DFT results

- AlTaO4 (C2/m), Co on Ta's site, in the growth that favours it most: r²SCAN with HSE06 band edges formation energy with Fermi level in mid gap 2.18 eV
- Ag2GaBS4 (I-4, #82), point defect H_i, optimal growth conditions for forming the defect: r²SCAN with HSE06 band edges formation energy with Fermi level in mid gap 1.75 eV
- monoclinic barium bismuthate (C2/m, #12), point defect V_Bi, lattice site 2a (0 0 0), growth environment most favourable for its incorporation: r²SCAN with HSE06 band edges (remark: further charges may be stable) formation energy with Fermi level in mid gap 1.67 eV
- double perovskite NaCa2IO6, point defect Dy_Ca, chemical potentials set by the host's decomposition products: r²SCAN with HSE06 band edges formation energy with Fermi level in mid gap 0.67 eV
- kesterite Ag2ZnGeS4 (I-4, #82), point defect Al_Zn, optimal growth conditions for forming the defect: r²SCAN with HSE06 band edges (remark: further charges may be stable) formation energy with Fermi level in mid gap 0.19 eV
- Cd2ZnSe3 (Imm2, #44), point defect Se_Cd, optimal growth conditions for forming the defect: r²SCAN+rVV10 with HSE06 band edges formation energy with Fermi level in mid gap 1.60 eV
- 2H-WSe2 (P63/mmc), Mn on W's site, in the growth that favours it most: r²SCAN+rVV10 with HSE06 band edges formation energy with Fermi level in mid gap 1.58 eV
- delafossite copper gallium oxide, point defect V_O, optimal growth conditions for forming the defect: r²SCAN with HSE06 band edges (remark: further charges may be stable) formation energy with Fermi level in mid gap 3.30 eV
- Cu2TiSe3 (C2/m, #12), point defect N_Se, most favourable growth environment for this defect, position 4i, (x, y, z) = (0.09, 0, 0.84): r²SCAN with HSE06 band edges formation energy with Fermi level in mid gap 1.69 eV
- anatase titanium dioxide, point defect Pb_Ti, optimal growth conditions for forming the defect: r²SCAN with HSE06 band edges formation energy with Fermi level in mid gap 2.17 eV
- TeO3 (tellurium trioxide) (R-3c, #167), point defect Li_i, chemical potentials set by the host's decomposition products: r²SCAN with HSE06 band edges formation energy with Fermi level in mid gap -0.89 eV
- CaGe2O5 (Pbam, #55), point defect Al_Ge, 4e site at (0, 0, 0.25), most favorable growth conditions for the defect: r²SCAN with HSE06 band edges (remark: further charges may be stable) formation energy with Fermi level in mid gap 0.89 eV
- pseudowollastonite (CaSiO3) (C2/c), F on O's site, site 8f at 0.15 0.15 0.19, in the growth that favours it most: r²SCAN with HSE06 band edges formation energy with Fermi level in mid gap 0.11 eV
- BeCN2 (I-4m2, #119), point defect O_N, chemical potentials set by the host's decomposition products: r²SCAN with HSE06 band edges formation energy with Fermi level in mid gap 2.93 eV
- stibnite antimony trisulfide (Pnma, #62), point defect Al_Sb, 4c site (0.35, 0.25, 0.96), most favorable growth conditions for this defect: r²SCAN+rVV10 with HSE06 band edges (remark: further charges may be stable) formation energy with Fermi level in mid gap 0.68 eV
- TiGeO4 (Cmmm, #65), point defect F_O, 4h position, fractional coordinates 0.2, 0, 0.5, optimal growth conditions for forming this defect: r²SCAN with HSE06 band edges (remark: further charges may be stable) formation energy with Fermi level in mid gap -0.96 eV